TaCr3Cu2S8 (Pmna) was studied in DFT-r2SCAN, where its magnitude of the Cr spin magnetic moment with spin-orbit coupling equals 2.73 Bohr magnetons.

Ta3Fe (P4/mmm) was studied in DFT-r2SCAN, where its magnitude of the Fe spin magnetic moment with spin-orbit coupling equals 1.71 Bohr magnetons.

Within DFT-r2SCAN, Ni2PdPt9 (P4/mmm) is found to have a magnitude of the Ni spin magnetic moment with spin-orbit coupling of 1.03 Bohr magnetons, a magnitude of the Pd spin magnetic moment with spin-orbit coupling of 0.13 Bohr magnetons, a magnitude of the Pt spin magnetic moment with spin-orbit coupling of 0.21 Bohr magnetons and a net μ_spin (SOC) of 3.87 μB per formula unit.

FeTa4Si (P4/mcc) was studied in DFT-r2SCAN, where its magnitude of the Fe spin magnetic moment with spin-orbit coupling equals 1.56 Bohr magnetons.

Within r2SCAN+rVV10, PuPa3Rb4S12 (Im-3m) is found to have a magnitude of the Pu spin magnetic moment with spin-orbit coupling of 3.21 Bohr magnetons.

TcThAsN (P4/nmm) was studied in DFT-r2SCAN, where its magnitude of the Tc spin magnetic moment with spin-orbit coupling equals 0.78 Bohr magnetons and its net μ_spin (SOC) equals 0.83 μB per formula unit.

ZnAuCuMn (F-43m) was studied in DFT-r2SCAN, where its magnitude of the Mn spin magnetic moment with spin-orbit coupling equals 4.02 Bohr magnetons and its net μ_spin (SOC) equals 4.11 μB per formula unit.

MnIn2I4 (P21/m) was studied in r2SCAN+U+rVV10, where its magnitude of the Mn spin magnetic moment with spin-orbit coupling equals 4.49 Bohr magnetons.

Within DFT-r2SCAN, PuTlSbO6 (Cm) is found to have a magnitude of the Pu spin magnetic moment with spin-orbit coupling of 1.77 Bohr magnetons.

RbPuGe2Cl8 (P-1) was studied in r2SCAN+U, where its magnitude of the Pu spin magnetic moment with spin-orbit coupling equals 4.53 Bohr magnetons and its net μ_spin (SOC) equals 4.85 μB per formula unit.

Within DFT-r2SCAN, UNH (R-3m) is found to have a magnitude of the U spin magnetic moment with spin-orbit coupling of 1.42 Bohr magnetons and a net μ_spin (SOC) of 1.87 μB per formula unit.

Within DFT-r2SCAN, CoPt2Zn (Cmmm) is found to have a magnitude of the Co spin magnetic moment with spin-orbit coupling of 2.16 Bohr magnetons.